First-principles data

At the GGA-PBEsol level, Cr6In6P2N (C2/m, #12) (remark: another spin order may be lower) shows a net moment of 4.83 μB/formula unit. At the r²SCAN+rVV10 level, Ni2Te (nickel telluride) (Cmcm, #63) (remark: the magnetic order is undecided) shows a net moment of 0.00 μB/formula unit. At the r²SCAN level, intermetallic ZrMnFeRh5 (P4/mmm, #123) shows a net moment of 0.00 μB/formula unit. At the r²SCAN level, intermetallic Hf2Ta4Al7 (R-3m, #166) (remark: the magnetic order is undecided) shows a net moment of 0.56 μB/formula unit.